Calculated properties

Ge$_{4}$Te$_{3}$Se (#160), Se monovacancy (V$_{\mathrm{Se}}$) | DD-RSH-CAM | ε(2+/0) − E$_{v}$ 0.08 eV | E$_{c}$ − ε(2+/0) 0.27 eV
La$_{10}$C$_{4}$I$_{15}$ (#2), (001) face | r2SCAN+rVV10 | electron work function 3.72 eV